{"compound": "Ce4PAt5", "space_group": "C2/m", "method": "r²SCAN+rVV10", "formation energy [eV atom⁻¹]": -1.37}
{"compound": "Y2Pd4In3", "space_group": "P-3m1", "method": "r²SCAN+rVV10", "remark": "doubtful: it includes the strain energy of another functional's geometry", "formation energy [eV atom⁻¹]": -0.77}
{"compound": "Ba2HgAsBi", "space_group": "Cmc21", "method": "MACE-MPA-0 (machine-learned potential)", "formation energy [eV atom⁻¹]": -0.81}
{"compound": "Cu4ZrSe4", "space_group": "P2/m", "method": "r2SCAN meta-GGA", "formation energy [eV atom⁻¹]": -0.59}